Simulation summary

Ba$_{4}$Ni$_{2}$Ir$_{3}$In (P2/m) | DFT-r2SCAN | net magnetic moment 0.0 μB per atom
CaBi$_{2}$RuO$_{8}$ (P2/m) | DFT-r2SCAN | net magnetic moment 0.0 μB per atom